DFT results

r2SCAN predicts that CaLaGaO₄ [#62] has a specific heat (300 K) of 0.456 J/(g K). r2SCAN predicts that alpha-Ga2O3 [R-3c] has a specific heat (300 K) of 0.501 J/(g K). r2SCAN gives 4H-SiC a specific heat (300 K) of 0.669 J/(g K). r²SCAN+U predicts that Gd₂Mo₂O₇ [#88] has a specific heat (300 K) of 0.358 J/(g K). r²SCAN+rVV10 predicts that ordered Hg₀.₅Cd₀.₅Te [#160] has a specific heat (300 K) of 0.172 J/(g K). r2SCAN gives Mg₃V₂O₈ [#166] a specific heat (300 K) of 0.776 J/(g K). r2SCAN gives ordered Ga₀.₇₅Al₀.₂₅N [#6] a specific heat (300 K) of 0.466 J/(g K). r2SCAN predicts that β-ZnP2 [P21/c] has a specific heat (300 K) of 0.506 J/(g K).